Calculated properties

Cu1 Li1 (space group Pm3̄m) by r2SCAN → mass per unit volume 4.73 g/cm3, E_compound − E_competing phases 126 meV/atom, cohesive energy (E_coh) 2.64 eV per atom, DOS at the Fermi level 0.29 per eV per atom
hcp Sc(101̄0) surface, Sc-terminated, with Sc beneath by r2SCAN → magnetization integrated within the sphere around each topmost Sc atom 0.34 Bohr magnetons
Ca1 Co3 O12 Si4 (space group P1) by r²SCAN+U → electron effective mass along [100] 12 mₑ
C6 Fe1 K3 N6 (space group P2₁/c) by r2SCAN → Vzz at the Fe nucleus 11.6 ×10²¹ V/m², EFG asymmetry parameter η at the Fe site 0.39
YRuRhGa2 (space group I-4m2) by r2SCAN → E_f -0.69 eV per atom
Br1 F1 Te1 Tl4 (space group P2₁/m) by r²SCAN+rVV10 → energy above the convex hull 44 meV/atom, cohesive energy (E_coh) 2.96 eV per atom, mass per unit volume 8.05 g/cm3, formation energy E_f calculated with spin–orbit coupling (SOC) -0.843 eV per atom
La2 Zn1 (space group P4/mmm) by r2SCAN → plasma energy ħω_p 3.21 eV, square root of the mean-square Fermi velocity 3.70 ×10⁵ m/s, interconnect figure of merit ρλ 19.6 ×10⁻¹⁶ Ω m², lowest Drude plasma frequency 1.19 eV, ωp,max 3.84 eV, electrical resistivity times electron mean free path (ρ·λ) for transport along the best axis 14.0 ×10⁻¹⁶ Ω m²
Al2 N3 Zr1 (space group Cmc2₁) by r2SCAN → volume 11.7 Å^3/atom
C₁₄H₁₃CoNO₇ (space group P1̄) by r²SCAN+rVV10 → number of electrons in occupied 2p states per C atom 2.5, band center ε_2p − E_VBM of occupied C states -6.21 eV, number of electrons in occupied 2p states per O atom 4.8, band center ε_2p − E_VBM of occupied O states -5.08 eV
Ca1 Rh1 Sr3 (space group C2/m) by r2SCAN → Vzz at the Ca nucleus -1.91 ×10²¹ V/m², EFG asymmetry parameter η at the Ca site 0.41, Ca NQCC (absolute value) 1.88 MHz, frequency of the uppermost Ca NQR line 0.396 MHz, Vzz at the Rh nucleus -5.36 ×10²¹ V/m², EFG asymmetry parameter η at the Rh site 0.12
Ag1 Co1 Pd6 (space group P4/mmm) by r²SCAN + SOC → MCA constant 0.30 MJ/m³, magneto-crystalline anisotropy energy E_MCA 0.22 meV per magnetic atom
Ni2 Sn4 Y3 (space group C2/m) by r2SCAN → DOS(EF) (with SOC) 0.51 per eV per atom
Am1 Fe2 O5 Ra1 (space group P4/nmm) by r²SCAN+U → μ0M 0.093 T
Mo1 Ni14 W1 (space group P4/mmm) by r2SCAN → DOS at EF 0.85 per eV per atom
B2 Gd1 Na3 O6 (space group P2₁/c) by r2SCAN → electron effective mass m* 0.76 mₑ
Al3 N4 Y1 (space group Cm) by r²SCAN shifted to the HSE06 gap → n∞ 2.18, high-frequency dielectric constant 4.76, real part of the complex refractive index at 589 nm 2.24, long-wavelength Δn 0.069, birefringence Δn at 589 nm 0.080, Abbe number 27
Co1 Hf1 Si2 Ta1 (space group I4̄m2) by BEEF-vdW → volume 15.8 Å^3/atom
LaBiOTe2 (space group P4/nmm) by HSE06 → calculated direct gap Eg^dir 0.93 eV, calculated electronic band gap Eg with SOC included 0.35 eV, calculated lowest direct energy gap with spin–orbit effects 0.35 eV
Co1 Mn1 Nb1 (space group Imma) by r2SCAN → reflectance at 450 nm 59 %, reflectance at 550 nm 61 %, reflectance at 633 nm 60 %, reflectance at 650 nm 60 %
Fe1 Ni1 (space group C2/m) by r2SCAN → Vzz at the Fe nucleus 1.87 ×10²¹ V/m², EFG asymmetry parameter η at the Fe site 0.39, Vzz at the Ni nucleus -1.08 ×10²¹ V/m², EFG asymmetry parameter η at the Ni site 0.22, Ni NQCC (absolute value) 4.21 MHz, frequency of the uppermost Ni NQR line 2.12 MHz
Al3 Fe1 Ni2 (space group P3̄m1), double counting: fixed, kelvin: 600 by r²SCAN+DMFT at 600 K with a fixed double counting → smaller of the magnetic-ion shares of the valence and conduction band edge states in DMFT, taken as 0 when no gap exists or a wide band sets it 0.00 %
Ag2 Co2 In3 Sb3 (space group P3m1), uniaxially strained by -2.4% along [11̄00] by r2SCAN → mean density of states in a window of roughly ±0.2 eV centred on EF 0.495 states/eV per atom, strain energy per atom 2.214 meV/atom, tension-positive uniaxial stress -1.458 GPa
LaAl0.75In0.25O3/CaZr0.25Sn0.75O3 on YGa0.5Lu0.5O3(001) by a dielectric-dependent hybrid + SOC → band offset VBM(first layer) − VBM(second layer) 0.776 eV, calculated bandgap of the first layer 6.316 eV, calculated bandgap of the second layer 5.873 eV
In1 Ir3 La6 (space group P2₁/m) by r2SCAN → E_f -0.71 eV per atom
Nb4W2CoNi (space group R-3m), +1% biaxial strain in the (0001) plane by optPBE-vdW → mean density of states in a window of roughly ±0.2 eV centred on EF 0.897 states/eV per atom, spin polarisation of the electronic states near the Fermi level 17.19 %, maximum site-projected spin moment 1.035 Bohr magnetons
Br1 Re3 S4(010) surface (space group P2₁/c), S-terminated, with S and ReBr beneath by r2SCAN → surface energy per unit area 0.29 J m⁻²
Pm-3m AuZn(110) on P2/c GdTaO4(010) by r²SCAN+rVV10 (remark: this method failed a lab check: work of separation) → work of separation W_sep 0.82 J m⁻²
As6 Mo3 Nb1 (space group Cm), neutral B interstitial defect, 30-atom cell, μi = μi(pure element) by r2SCAN → defect formation enthalpy ΔHf 0.53 eV
Mg2 Si1 (space group Fm3̄m), mobile electrons by r²SCAN + SOC (remark: The undoped crystal's own electrons and holes change the coefficient by 10 μV/K or more up to 10¹⁹ per cm³ at 600 K and up to 10¹⁹ at 900 K, and the second set's often at heavier doping and lower temperature too. Those values hang on the gap, and on giving electrons and holes the same relaxation time. r2SCAN usually makes a gap too narrow. HSE06 gives these bands a gap of 0.55 eV) → peak τ-scaled power factor σS²/τ at 300 K under the constraint abs(S) ≥ 100 μV K⁻¹ 7.7 ×10¹⁰ W/(m K² s), peak τ-scaled power factor σS²/τ at 600 K under the constraint abs(S) ≥ 100 μV K⁻¹ 41 ×10¹⁰ W/(m K² s)
Al1 Pt2 Sc1 (space group P6₃/mmc) by PET-OMat-S (machine-learned potential) → incompressibility 144 GPa
Ni3 Sc1 (space group P6₃/mmc) by r2SCAN → Fermi-level DOS projected onto Sc 3d orbitals (per eV per Sc atom) 0.34, Fermi-level DOS projected onto Ni 3d orbitals (per eV per Ni atom) 0.82
Mg1 O10 P2 Sb2 (space group P1) by HSE06 → calculated band gap 3.91 eV